According to r²SCAN+rVV10, AlCo2Ta2Sb (space group No. 122) has a total spin moment of 0.00 μB/formula unit.
According to r²SCAN, Sn2IrLa6 (space group No. 189) has a total spin moment of 0.00 μB/formula unit.
According to r²SCAN, Pt6MnTa (space group No. 123) has a magnetic moment of 4.96 μB per formula unit.
According to r²SCAN+rVV10, CaBaNI (space group No. 160) has a magnetic moment of 0.00 μB per formula unit.
At the HSE06 level, HgCsOF (space group No. 36) shows a net magnetic moment of 0.00 μB/formula unit.
According to r²SCAN+rVV10, Sn2MgCaSr2 (space group No. 115) has a net magnetic moment of 0.00 μB/formula unit.
According to r²SCAN+U, copper(II) hexafluorotitanate (space group No. 139) has a total magnetic moment per formula unit of 0.00 μ_B.
At the r²SCAN level, Li2BeSiO4 (space group C2221) shows a total magnetic moment per formula unit of 0.00 μ_B.
At the rev-vdW-DF2 level, Nb4AuNaBr4F24 (space group No. 2) shows a magnetic moment of 0.00 μB per formula unit.
According to GGA-PBEsol, Cd2Mg2LiP3 (space group No. 11) has a total magnetic moment per formula unit of 0.00 μ_B.
At the r²SCANh level, ThNH (space group No. 166) shows a net magnetic moment of 0.00 μB/formula unit.
At the r²SCAN level, Hf3UNa4S8 (space group No. 166) shows a magnetic moment of 0.00 μB/formula unit.